DFT results

According to AM05, Ba$_2$CaGaO (space group P4/mmm) has a unit cell volume of 140.7 Å³ and a number of atoms in the cell of 5.